Computed values

Within r²SCAN, Cr1 Fe11 Si4 (space group No. 166) is found to have a volume dependence of the magnetic moment, ∂ln m/∂ln V of 1.39 and a bulk modulus of elasticity of 184 GPa.
EuAgSeF (space group P4/nmm) was studied in r²SCAN, where its volume dependence of the magnetic moment, ∂ln m/∂ln V equals 0.00 and its bulk modulus of elasticity equals 61.2 GPa.
Ga1 Mo1 Pt6 (space group No. 123) was studied in r²SCAN, where its volume dependence of the magnetic moment, ∂ln m/∂ln V equals 0.90 and its bulk modulus of elasticity equals 253 GPa.
Within r²SCAN, Hf1 Sc3 Y1 (space group No. 2) is found to have a volume dependence of the magnetic moment, ∂ln m/∂ln V of 0.18 and a bulk modulus of elasticity of 59.2 GPa.
Within r²SCAN+U, Cu1 Ge1 Ni2 O6 (space group No. 146) is found to have a volume dependence of the magnetic moment, ∂ln m/∂ln V of 0.66 and a bulk modulus of elasticity of 208 GPa.
Within r²SCAN, Fe5 Ge1 (space group No. 164) is found to have a volume dependence of the magnetic moment, ∂ln m/∂ln V of 0.57 and a bulk modulus of elasticity of 173 GPa.
Within r²SCAN, As12 Co4 Sr1 (space group No. 204) is found to have a volume dependence of the magnetic moment, ∂ln m/∂ln V of 1.53 and a bulk modulus of elasticity of 113 GPa.
C2 Ga1 Sb1 V4 (space group No. 187) was studied in r²SCAN, where its volume dependence of the magnetic moment, ∂ln m/∂ln V equals 5.29 and its bulk modulus of elasticity equals 160 GPa.
La6 N1 Si2 (space group No. 14) was studied in r²SCAN, where its volume dependence of the magnetic moment, ∂ln m/∂ln V equals 2.28 and its bulk modulus of elasticity equals 42.0 GPa.
Mn1 N6 Ti5 (space group No. 12) was studied in r²SCAN, where its volume dependence of the magnetic moment, ∂ln m/∂ln V equals 0.55 and its bulk modulus of elasticity equals 271 GPa.
Co2 F8 Sr1 Zn1 (space group No. 10) was studied in r²SCAN+U, where its volume dependence of the magnetic moment, ∂ln m/∂ln V equals 0.01 and its bulk modulus of elasticity equals 58.7 GPa.
FeCr3(PO4)6 (space group P1) was studied in r²SCAN+U, where its volume dependence of the magnetic moment, ∂ln m/∂ln V equals 0.35 and its bulk modulus of elasticity equals 59.3 GPa.
Ti3VRu4 (space group Pmmm) was studied in r²SCAN, where its volume dependence of the magnetic moment, ∂ln m/∂ln V equals 3.51 and its bulk modulus of elasticity equals 233 GPa.
Co5 Ga4 Ge1 (space group No. 123) was studied in r²SCAN, where its volume dependence of the magnetic moment, ∂ln m/∂ln V equals 2.16 and its bulk modulus of elasticity equals 180 GPa.
Within r²SCAN, Co2 Fe1 Si1 (space group No. 123) is found to have a volume dependence of the magnetic moment, ∂ln m/∂ln V of 0.65 and a bulk modulus of elasticity of 209 GPa.
Co1 Fe1 Ni3 (space group No. 63) was studied in r²SCAN, where its volume dependence of the magnetic moment, ∂ln m/∂ln V equals 0.41 and its bulk modulus of elasticity equals 214 GPa.
Within r²SCAN, Mg3 Sc4 (space group No. 139) is found to have a volume dependence of the magnetic moment, ∂ln m/∂ln V of -0.03 and a bulk modulus of elasticity of 49.5 GPa.
Within r²SCAN, CuRhO3 (space group Cmmm) is found to have a volume dependence of the magnetic moment, ∂ln m/∂ln V of 2.97.
Within r²SCAN, Au1 Mn5 Pd4 (space group No. 123) is found to have a volume dependence of the magnetic moment, ∂ln m/∂ln V of 0.40 and a bulk modulus of elasticity of 135 GPa.
Within r²SCAN, C4 Mn17 Si2 (space group No. 11) is found to have a volume dependence of the magnetic moment, ∂ln m/∂ln V of 1.42 and a bulk modulus of elasticity of 115 GPa.
Co1 Ni1 Sc1 Si2 (space group No. 119) was studied in r²SCAN, where its volume dependence of the magnetic moment, ∂ln m/∂ln V equals 1.88 and its bulk modulus of elasticity equals 152 GPa.
Within r²SCAN, EuTl3 (space group P63/mmc) is found to have a volume dependence of the magnetic moment, ∂ln m/∂ln V of 0.09 and a bulk modulus of elasticity of 35.5 GPa.
Within r²SCAN, CrGa2Sb2 (space group Ibam) is found to have a volume dependence of the magnetic moment, ∂ln m/∂ln V of 1.25 and a bulk modulus of elasticity of 77.1 GPa.
Within r²SCAN, Fe1 Ga1 Ir1 (space group No. 189) is found to have a volume dependence of the magnetic moment, ∂ln m/∂ln V of 0.52 and a bulk modulus of elasticity of 186 GPa.